Computed values

[r2SCAN meta-GGA] Na2Pt3O8 (space group C2/m): total magnetic moment per atom = 0.2 μB per atom
[DFT-LDA] TaV5Rh2 (space group P-4m2): calculated band gap = 0.0 eV